First-principles data

BiTa7O19 in P6322; r2SCAN; oxygen 2p occupation number per atom 4.9; centroid of the occupied O 2p PDOS (E_VBM = 0) -2.56 eV
WMnB in Pnma; r2SCAN; tungsten 5d occupation number per atom 4.9; occupied W 5d band centre relative to E_F -3.56 eV; manganese 3d occupation number per atom 5.8; occupied Mn 3d band centre relative to E_F -2.50 eV; boron 2p occupation number per atom 2.7; occupied B 2p band centre relative to E_F -4.34 eV
Sc6SbAs2Te3 in C2/m; r2SCAN; tellurium 5p occupation number per atom 4.7; occupied Te 5p band centre relative to E_F -4.02 eV
Rh4Pd in Immm; r2SCAN; rhodium 4d occupation number per atom 8.1; occupied Rh 4d band centre relative to E_F -2.99 eV; palladium 4d occupation number per atom 9.2; occupied Pd 4d band centre relative to E_F -3.40 eV
AlSbSe4 in C2/m; r2SCAN+rVV10; aluminum 3p occupation number per atom 1.8; antimony 5s occupation number per atom 1.5; occupied Sb 5s band centre relative to E_F -9.77 eV; antimony 5p occupation number per atom 2.6; selenium 4p occupation number per atom 4.4; occupied Se 4p band centre relative to E_F -2.21 eV
Lu3Ni8Al in P63/mmc; r2SCAN; aluminum 3p occupation number per atom 2.5; occupied Al 3p band centre relative to E_F -3.64 eV
MgAg2ZnGa in P3m1; r2SCAN; gallium 4p occupation number per atom 3.0; occupied Ga 4p band centre relative to E_F -2.70 eV
Y2CoPtSi4 in Amm2; r2SCAN; yttrium 4d occupation number per atom 2.2; occupied Y 4d band centre relative to E_F -2.87 eV; cobalt 3d occupation number per atom 8.1; occupied Co 3d band centre relative to E_F -1.90 eV; platinum 5d occupation number per atom 8.9; occupied Pt 5d band centre relative to E_F -4.78 eV
Pd5AuIn3 in P63/mcm; r2SCAN; palladium 4d occupation number per atom 9.4; occupied Pd 4d band centre relative to E_F -2.91 eV; gold 5d occupation number per atom 9.7; occupied Au 5d band centre relative to E_F -4.51 eV; indium 5s occupation number per atom 1.1; occupied In 5s band centre relative to E_F -6.18 eV
La2MnAl3 in P63/mmc; r2SCAN; lanthanum 5d occupation number per atom 2.4; occupied La 5d band centre relative to E_F -2.05 eV; lanthanum 4f occupation number per atom 0.2; occupied La 4f band centre relative to E_F -1.40 eV; manganese 3d occupation number per atom 5.4; occupied Mn 3d band centre relative to E_F -3.31 eV
Co3Ga2Al in P4/mmm; r2SCAN; cobalt 3d occupation number per atom 8.0; occupied Co 3d band centre relative to E_F -1.82 eV; gallium 4s occupation number per atom 1.0; occupied Ga 4s band centre relative to E_F -7.80 eV; gallium 4p occupation number per atom 2.4; occupied Ga 4p band centre relative to E_F -4.60 eV
K4MgNp3O12 in Im-3m; r2SCAN+U; potassium 3p occupation number per atom 6.0; centroid of the occupied K 3p PDOS (E_VBM = 0) -11.43 eV; neptunium 6d occupation number per atom 1.7; centroid of the occupied Np 6d PDOS (E_VBM = 0) -2.95 eV; neptunium 5f occupation number per atom 3.6; centroid of the occupied Np 5f PDOS (E_VBM = 0) -1.18 eV
LaY2Co9 in R-3m; r2SCAN; lanthanum 5d occupation number per atom 2.6; occupied La 5d band centre relative to E_F -2.86 eV; lanthanum 4f occupation number per atom 0.2; occupied La 4f band centre relative to E_F -1.86 eV; yttrium 4d occupation number per atom 2.3; occupied Y 4d band centre relative to E_F -2.41 eV
RbBiTi2O6 in C2/c; r2SCAN; rubidium 4p occupation number per atom 6.0; centroid of the occupied Rb 4p PDOS (E_VBM = 0) -8.49 eV; bismuth 6s occupation number per atom 1.6; centroid of the occupied Bi 6s PDOS (E_VBM = 0) -7.52 eV; bismuth 6p occupation number per atom 1.3; centroid of the occupied Bi 6p PDOS (E_VBM = 0) -3.04 eV
In5Sn2 in C2/m; r2SCAN; indium 5s occupation number per atom 1.3; occupied In 5s band centre relative to E_F -4.59 eV; indium 5p occupation number per atom 1.7; occupied In 5p band centre relative to E_F -3.73 eV; tin 5s occupation number per atom 1.6; occupied Sn 5s band centre relative to E_F -6.56 eV
Ti2Ni2GeSb in I-42d; r2SCAN; titanium 3d occupation number per atom 2.9; occupied Ti 3d band centre relative to E_F -2.83 eV; nickel 3d occupation number per atom 8.8; occupied Ni 3d band centre relative to E_F -3.34 eV; germanium 4s occupation number per atom 1.5; occupied Ge 4s band centre relative to E_F -9.88 eV
Ca2MgAu3Ge4 in P-4m2; r2SCAN; gold 5d occupation number per atom 9.6; occupied Au 5d band centre relative to E_F -5.21 eV; germanium 4s occupation number per atom 1.7; occupied Ge 4s band centre relative to E_F -8.45 eV; germanium 4p occupation number per atom 3.4; occupied Ge 4p band centre relative to E_F -3.01 eV
Tl8Bi in I4/mmm; r2SCAN; thallium 6s occupation number per atom 1.6; occupied Tl 6s band centre relative to E_F -5.71 eV; thallium 6p occupation number per atom 1.4; occupied Tl 6p band centre relative to E_F -3.27 eV; bismuth 6s occupation number per atom 1.8; occupied Bi 6s band centre relative to E_F -10.45 eV
YPd5As2 in Immm; r2SCAN; yttrium 4d occupation number per atom 1.9; occupied Y 4d band centre relative to E_F -2.79 eV; palladium 4d occupation number per atom 9.2; occupied Pd 4d band centre relative to E_F -3.15 eV; arsenic 4s occupation number per atom 1.6; occupied As 4s band centre relative to E_F -12.24 eV
Ni5Cu2Al in I4/mmm; r2SCAN; nickel 3d occupation number per atom 8.9; occupied Ni 3d band centre relative to E_F -1.95 eV; copper 3d occupation number per atom 9.7; occupied Cu 3d band centre relative to E_F -2.97 eV; aluminum 3p occupation number per atom 2.5; occupied Al 3p band centre relative to E_F -4.34 eV
BaNiFeF7 in Cc; r2SCAN+U; barium 5p occupation number per atom 6.0; centroid of the occupied Ba 5p PDOS (E_VBM = 0) -9.73 eV; nickel 3d occupation number per atom 8.1; centroid of the occupied Ni 3d PDOS (E_VBM = 0) -1.56 eV; iron 3d occupation number per atom 5.5; centroid of the occupied Fe 3d PDOS (E_VBM = 0) -6.20 eV
RbNpSbO6 in Imma; r2SCAN+U; antimony 5s occupation number per atom 0.7; centroid of the occupied Sb 5s PDOS (E_VBM = 0) -7.99 eV; antimony 5p occupation number per atom 1.0; centroid of the occupied Sb 5p PDOS (E_VBM = 0) -4.62 eV; oxygen 2p occupation number per atom 4.7; centroid of the occupied O 2p PDOS (E_VBM = 0) -2.24 eV
C12H14Cl2N2Sn in P21/c; r2SCAN+rVV10; nitrogen 2p occupation number per atom 3.6; centroid of the occupied N 2p PDOS (E_VBM = 0) -4.50 eV; hydrogen 1s occupation number per atom 0.7; centroid of the occupied H 1s PDOS (E_VBM = 0) -5.87 eV; tin 5s occupation number per atom 1.1; centroid of the occupied Sn 5s PDOS (E_VBM = 0) -6.27 eV
LaMnAgSi2 in I-4m2; r2SCAN; lanthanum 5d occupation number per atom 2.3; occupied La 5d band centre relative to E_F -2.77 eV; lanthanum 4f occupation number per atom 0.2; occupied La 4f band centre relative to E_F -1.91 eV; manganese 3d occupation number per atom 5.5; occupied Mn 3d band centre relative to E_F -3.28 eV